First-principles data

Task: estimate the HISS result for tetragonal MgTaPd6 [P4/mmm, tetragonal].
Answer: unit cell volume 121.2 Å³ and number of formula units Z 1

Q: What does r2SCAN+rVV10 give for TlCl3 [P63/m]?
A: The unit cell volume is 223.8 Å³ and the number of formula units Z is 2.

Task: estimate the PBEsol result for CuZnAlSe3 [Cm].
Answer: unit cell volume (Z = 2) 260.0 Å³ and volume per atom 21.67 Å³

Task: estimate the r2SCAN result for Zn4SiN4 [P42/nmc].
Answer: unit cell volume (Z = 2) 183.4 Å³

Q: What does r2SCAN+U give for trigonal HgNiOsO6 [P312, trigonal]?
A: The unit cell volume is 108.9 Å³, the number of atoms in the cell is 9 and the volume per atom is 12.10 Å³.

Q: What does r2SCAN+rVV10 give for orthorhombic Ba2PdO3 [Immm, orthorhombic]?
A: The unit cell volume is 207.0 Å³ and the number of formula units Z is 2.

Task: estimate the r2SCAN+rVV10 result for orthorhombic Ba3AlP3 [Cmce, orthorhombic].
Answer: unit cell volume 1694 Å³, number of formula units Z 8 and volume per atom 30.25 Å³

Q: What does PET-OMAD-S (machine-learned potential) give for RbLiZnO2 [P3m1]?
A: The unit cell volume is 66.51 Å³ and the number of atoms in the cell is 5.

Task: estimate the r2SCAN+D3(BJ) result for orthorhombic ZnCd3Te2Se2 [Cmm2, orthorhombic].
Answer: unit cell volume (16 atoms) 475.4 Å³ and volume per atom 29.71 Å³

Task: estimate the PBEsol result for AgIn8 [I4/mmm].
Answer: unit cell volume (Z = 2) 435.6 Å³ and volume per atom 24.20 Å³

Task: estimate the SevenNet-l3i5 (machine-learned potential) result for HfTi2V2N5 [R3m].
Answer: unit cell volume (hexagonal axes, 30 atoms) 290.5 Å³ and volume per atom 9.685 Å³

Task: estimate the PBEsol+D3 result for orthorhombic Zn3TeSe2 [I212121, orthorhombic].
Answer: unit cell volume 521.0 Å³ and number of formula units Z 4

Q: What does EAM (force field) give for orthorhombic CoAl7 [Cmmm, orthorhombic]?
A: The unit cell volume (Z = 2) is 253.6 Å³.

Task: estimate the r2SCAN+rVV10 result for orthorhombic La3Si3H2 [Cmcm, orthorhombic].
Answer: unit cell volume (32 atoms) 633.3 Å³ and volume per atom 19.79 Å³

Task: estimate the PBEsol result for TiSi [Cmmm].
Answer: unit cell volume 56.52 Å³, number of atoms in the cell 4 and volume per atom 14.13 Å³

Q: What does r2SCAN+rVV10 give for tetragonal protactinium diantimonide [P4/nmm, tetragonal]?
A: The unit cell volume is 162.2 Å³ and the number of formula units Z is 2.